Calculated properties

* TiRe2S4Se2 (space group P3m1): PBEsol+DMFT coefficient of the T-linear term in the electronic heat capacity 12.879 mJ/(mol K²)
* Co3 Ir3 Ta1 W1 (space group Amm2, orthorhombic), at 20 GPa: PBEsol+DMFT coefficient of the T-linear term in the electronic heat capacity 17.328 mJ/(mol K²)
* Al1 Cu1 V1 (space group P4/nmm, tetragonal), (001)-oriented surface, 8.4 Å thick film: PBEsol+DMFT coefficient of the T-linear term in the electronic heat capacity 5.211 mJ/(mol K²)
* Mn2 Sb1 Ti1 (space group Fm3̄m, cubic): PBEsol+DMFT coefficient of the T-linear term in the electronic heat capacity 14.716 mJ/(mol K²)
* Pd4 Sn1 (space group Fdd2, orthorhombic), (100)-oriented surface, 4.8 Å thick film: PBEsol+DMFT coefficient of the T-linear term in the electronic heat capacity 7.145 mJ/(mol K²)
* TiMnS8 (space group P422): PBEsol+DMFT coefficient of the T-linear term in the electronic heat capacity 9.58 mJ/(mol K²)
* Nb4IrRhAl6 (space group P-3m1): PBEsol+DMFT coefficient of the T-linear term in the electronic heat capacity 20.47 mJ/(mol K²)
* γ-titanium aluminide (TiAl) (space group P4/mmm, tetragonal), applied [001]–[110] shear of +1.2%: PBEsol+DMFT coefficient of the T-linear term in the electronic heat capacity 5.764 mJ/(mol K²)